With r²SCAN, we obtain for La3MnInS7 (P63) a me* in the ab plane of 29 m0 and an electron effective mass along c of 1.8 m0.
Calculations on electrons in Ag2S2O7 (P-1) with HSE06+SOC yield a largest ratio of power factor to scattering time at 300 K of 3.0 ×10¹⁰ W/(m K² s), a largest ratio of power factor to scattering time at 600 K of 8.2 ×10¹⁰ W/(m K² s) and a largest ratio of power factor to scattering time at 900 K of 15 ×10¹⁰ W/(m K² s).
Calculations on Tm2AlSi2 (Immm, #71) with r²SCAN yield a modulus of rigidity of 66 GPa and a Young's modulus of 162 GPa.
With r²SCAN, we obtain for Zr3RhZn2 (P4/mmm, #123) a mean net atomic charge of Zr from Bader analysis of 1.27 e, a mean net atomic charge of Rh from Bader analysis of -1.70 e and a mean net atomic charge of Zn from Bader analysis of -1.06 e.
Calculations on CaLaMnMoO6 (Pc, #7) with r²SCAN+U yield a computed smallest direct band-gap energy Eg,dir of 1.31 eV.
Calculations on CuInHfTe2Se (Cmcm, #63) with r²SCAN+rVV10 yield an elastic constant C44 of 22.8 GPa, an elastic constant C55 of 23.7 GPa and an elastic constant C66 of 31.9 GPa.
With r²SCAN+SOC, we obtain for Pb4Y3BiO14 (R-3m, #166) a r2SCAN+SOC band gap of 1.78 eV.
Calculations on ordered Cd0.5Hg0.5BeTe2 (I-42m, #121) with TPSS yield a directionally averaged hole effective mass (harmonic mean) of 0.220 m0.
With r²SCAN+rVV10, we obtain for P63mc CdS(11-20) on I-42d CuInS2(101) a work of separation W_sep of 0.61 J m-2, a minimum distance across the interface of 2.52 Å and a potential step due to the interface dipole of -0.16 eV.
Calculations on C-H glass (27 at.% H, balance C, mass density 2.692 g cm⁻³) with r²SCAN+rVV10 (remark: a learned potential made the glass; the glass is under strong stress) yield a harmonic lattice specific heat CV at 500 K of 1.38 J g⁻¹ K⁻¹ and a harmonic lattice specific heat CV at 600 K of 1.62 J g⁻¹ K⁻¹.
With r²SCAN+rVV10, we obtain for AlHfOxNy glass (Al:Hf = 82:18, O:N = 64:36) (remark: a learned potential made the glass) a volumetric mass density of 4.702 g cm⁻³, a Young's modulus of 182.216 GPa, a cation coordination number (mean) of 4.562, an average bond length of 1.901 Å and a ΔEf of -2.570 eV per atom.
Calculations on C6H4ClBi3 (P-1, #2) with r²SCAN+D3(BJ) yield a directionally averaged hole effective mass (harmonic mean) of 0.553 m0.
With PET-OMAD-S (machine-learned potential), we obtain for Sc4CuAg3 (Im-3m, #229) a cell volume per atom of 18.7 Å3/atom.
Calculations on a tellurium atom occupying a phosphorus lattice site (Te(P)) (next to 4 Ga) in Ga2Al4N3P3 (P3m1, #156) (1 in 12) with r²SCAN+rVV10 (remark: doubtful) yield a substitutional energy of 2.03 eV.
Calculations on EuRh2P2 (I4/mmm) with r²SCAN yield a ρ_calc of 8.73 g cm⁻³.
Calculations on magnesium vacancy hopping in ordered Mg0.25Zn0.75O (Pmn21, #31) (ion charge: 2, path: the easiest) with HSE06 on a learned potential's paths yield a migration barrier via the ion's own sites only of 2.89 eV.